Computed values

crystal  space group  functional  remark  result
AgCrHfS₄ (silver chromium hafnium sulfide)  #74  r2SCAN  -  unit-cell volume (Z = 4) 570.6 Å³
LaNi9In2  P4/mbm  PBE  -  volume of the unit cell (24 atoms) 336.2 Å³; volume per atom 14.01 Å³
CsRb₃K₂Br₆ (cesium rubidium potassium bromide)  #65  PBE  -  unit cell volume (Z = 2) 881.4 Å³; volume per atom 36.73 Å³
C5 Hf1 Si4  #156  PBE  -  unit cell volume (Z = 1) 115.6 Å³; volume per atom 11.56 Å³
Ti2Sn3O10  Cmm2  r2SCAN  -  cell volume 685.2 Å³; number of formula units Z 4; volume per atom 11.42 Å³
Pb1 Po4 Tm4  #12  r2SCAN+rVV10  -  conventional cell volume 588.2 Å³; number of formula units Z 2
BaHgS₂ (barium mercury sulfide)  #26  r2SCAN+rVV10  -  unit cell volume (Z = 4) 444.5 Å³
MgK₂SnS₄ (magnesium potassium tin sulfide)  #111  PBEsol  -  unit cell volume (Z = 1) 235.8 Å³; volume per atom 29.48 Å³
LiZrPdAl intermetallic  #129  PET-OMat-S (machine-learned potential)  -  volume of the unit cell 131.0 Å³; number of atoms in the cell 8
Ag5Cu4  P-3m1  SevenNet-0 (machine-learned potential)  -  volume of the unit cell 140.2 Å³; number of atoms in the cell 9
MgCd5S2Te4  P3m1  PBEsol  -  unit cell volume 368.1 Å³; number of atoms in the cell 12
C1 Nb5 Si3  #193  r2SCAN  -  unit cell volume (18 atoms) 264.4 Å³
Ga3 In3 S2 Te4  #8  PET-MAD-S 1.6+D3(BJ) (machine-learned potential)  -  volume of the unit cell 734.1 Å³; number of atoms in the cell 24; volume per atom 30.59 Å³
SrPbFe₂O₅ (strontium lead iron oxide)  #129  r2SCAN  -  volume of the unit cell 238.1 Å³; number of formula units Z 2
Cu₄InAu₃Sn₄ intermetallic  #121  PBEsol  -  unit cell volume (24 atoms) 459.6 Å³
ordered ZnS₀.₂Te₀.₈  #44  LDA  -  unit-cell volume 504.4 Å³; number of atoms in the cell 20
LaZr₆S₈ (lanthanum zirconium sulfide)  #148  PBE  -  unit cell volume (hexagonal axes, 45 atoms) 1018 Å³
fcc Ag  -  optB86b-vdW  -  cell volume 68.45 Å³; number of atoms in the cell 4
As1 Ca1 Pd2 Si1  #42  HSE06  -  unit cell volume 358.8 Å³; number of atoms in the cell 20; volume per atom 17.94 Å³
Ge2 Ni3 Si1  #194  r2SCAN  -  cell volume V 160.2 Å³; number of formula units Z 2; volume per atom 13.35 Å³
Zr₂TiNbN₄ (zirconium titanium niobium nitride)  #12  PET-MAD-S 1.6 (machine-learned potential)  -  cell volume (Z = 2) 178.3 Å³
V₂MnIr₂Ru intermetallic  #107  HISS  doubtful  volume of the unit cell 337.1 Å³; number of atoms in the cell 24
RbIn2SbO6  P1  r2SCAN  -  unit cell volume 181.9 Å³; number of atoms in the cell 10; volume per atom 18.19 Å³
RbTlCuI₃ (rubidium thallium copper iodide)  #63  r2SCAN+rVV10  -  cell volume V 917.0 Å³; number of formula units Z 4
C₁₄H₁₀Sb₄  #2  rVV10  doubtful: the k-mesh, or the interpolation on it, may be too coarse  unit cell volume 363.5 Å³; number of atoms in the cell 28
Bi  Pnma  LDA  -  cell volume (4 atoms) 130.5 Å³
C1 Ge4 Sn3  #156  rev-vdW-DF2  -  conventional cell volume 202.6 Å³; number of formula units Z 1; volume per atom 25.33 Å³
Ca₅Ag₃ intermetallic  #140  r2SCAN  -  unit cell volume (Z = 4) 946.2 Å³; volume per atom 29.57 Å³
Br2 Cl4 Rb2 Ti1  #139  PBEsol  -  unit-cell volume (Z = 2) 514.2 Å³; volume per atom 28.56 Å³
LuScP2  R-3m  OFR2  -  volume of the conventional unit cell (hexagonal axes, Z = 3) 233.9 Å³; volume per atom 19.49 Å³
B4 O7 Pb1  #31  vdW-DF3-opt2  -  unit cell volume (24 atoms) 206.4 Å³; volume per atom 8.600 Å³
K2CuVSe2S2  Fdd2  r2SCAN  -  cell volume (64 atoms) 1695 Å³; volume per atom 26.49 Å³